DFT results

compound	space group	functional	result
CeUH2Cl4	P-6m2	r²SCAN+rVV10	sizes of spin moments (with spin-orbit coupling, Ce) 0.92 μB; sizes of spin moments (with spin-orbit coupling, U) 2.17 μB
K2PbVCl8	P2/m	r²SCAN+U+rVV10	sizes of spin moments (with spin-orbit coupling, V) 0.98 μB
orthorhombic AgAmKTe3	Cmcm	r²SCAN+rVV10	sizes of spin moments (with spin-orbit coupling, Am) 5.85 μB; sizes of spin moments (with spin-orbit coupling, Te) 0.16 μB
tetragonal Co2IrV2	P4/mbm	r2SCAN meta-GGA	sizes of spin moments (with spin-orbit coupling, Co) 0.75 μB
Fe2PaHfO8	I-4m2	r²SCAN+U	sizes of spin moments (with spin-orbit coupling, Fe) 3.57 μB; net spin moment (with spin-orbit coupling) 9.00 μB per formula unit
rhombohedral Ir2O12Sr7Yb	R32	r2SCAN meta-GGA	sizes of spin moments (with spin-orbit coupling, Yb) 0.66 μB; sizes of spin moments (with spin-orbit coupling, Ir) 0.23 μB; net spin moment (with spin-orbit coupling) 1.61 μB per formula unit
tetragonal HfNbSn	I4mm	r2SCAN meta-GGA	sizes of spin moments (with spin-orbit coupling, Nb) 0.36 μB
monoclinic Cl4NaOOs	C2/m	r²SCAN+rVV10	sizes of spin moments (with spin-orbit coupling, Os) 0.82 μB
orthorhombic CrNiPt	Imm2	r2SCAN meta-GGA	sizes of spin moments (with spin-orbit coupling, Cr) 2.71 μB
tetragonal NiPt2V	I4/mmm	r2SCAN meta-GGA	sizes of spin moments (with spin-orbit coupling, V) 1.02 μB; sizes of spin moments (with spin-orbit coupling, Ni) 0.31 μB
monoclinic LaPaTe4	P21/m	r²SCAN+rVV10	sizes of spin moments (with spin-orbit coupling, Pa) 0.85 μB
tetragonal AuPd9Pt2	P4/mmm	r2SCAN meta-GGA	sizes of spin moments (with spin-orbit coupling, Pd) 0.21 μB; sizes of spin moments (with spin-orbit coupling, Pt) 0.21 μB; net spin moment (with spin-orbit coupling) 2.24 μB per formula unit
tetragonal Cl5Pu2Rb	I4/mcm	r²SCAN+rVV10	sizes of spin moments (with spin-orbit coupling, Pu) 5.18 μB; net spin moment (with spin-orbit coupling) 11.71 μB per formula unit
orthorhombic CoNiTe2	Ibam	r²SCAN+rVV10	sizes of spin moments (with spin-orbit coupling, Ni) 0.42 μB; sizes of spin moments (with spin-orbit coupling, Co) 1.82 μB
tetragonal NiPt12Zn3	P4/mmm	r2SCAN meta-GGA	sizes of spin moments (with spin-orbit coupling, Ni) 0.96 μB
tetragonal CrPt14Ta	P4/mmm	r2SCAN meta-GGA	sizes of spin moments (with spin-orbit coupling, Cr) 3.03 μB
orthorhombic Fe2Sn2Sr	Pmmn	r2SCAN meta-GGA	sizes of spin moments (with spin-orbit coupling, Fe) 2.98 μB
cubic BiCu3O4	Pm-3n	r²SCAN+U	sizes of spin moments (with spin-orbit coupling, Cu) 0.43 μB; sizes of spin moments (with spin-orbit coupling, O) 0.20 μB; net spin moment (with spin-orbit coupling) 2.00 μB per formula unit
tetragonal O7PuRb2Ta2	I4/mmm	r2SCAN meta-GGA	sizes of spin moments (with spin-orbit coupling, Pu) 4.80 μB; net spin moment (with spin-orbit coupling) 5.14 μB per formula unit
rhombohedral CaMg2NpO6	R3	r²SCAN+U	sizes of spin moments (with spin-orbit coupling, Np) 0.99 μB; net spin moment (with spin-orbit coupling) 0.95 μB per formula unit
orthorhombic Cr5Pt3	Cmmm	r2SCAN meta-GGA	sizes of spin moments (with spin-orbit coupling, Cr) 3.09 μB; net spin moment (with spin-orbit coupling) 3.43 μB per formula unit
monoclinic Br6CuKSb	C2	r²SCAN+U+rVV10	sizes of spin moments (with spin-orbit coupling, Cu) 0.50 μB
monoclinic O5PRe	C2/c	r2SCAN meta-GGA	sizes of spin moments (with spin-orbit coupling, Re) 0.19 μB
monoclinic Pu2SnTe6Tl3	C2/m	r²SCAN+rVV10	sizes of spin moments (with spin-orbit coupling, Pu) 4.59 μB
MnPd4Au	C2/m	r2SCAN meta-GGA	sizes of spin moments (with spin-orbit coupling, Mn) 4.26 μB
cubic NbNpO6Rb2	Fm-3m	r2SCAN meta-GGA	sizes of spin moments (with spin-orbit coupling, Np) 1.70 μB
hexagonal Au3Co2Ti3	P-62m	r2SCAN meta-GGA	sizes of spin moments (with spin-orbit coupling, Ti) 0.37 μB; sizes of spin moments (with spin-orbit coupling, Co) 0.84 μB; net spin moment (with spin-orbit coupling) 0.06 μB per formula unit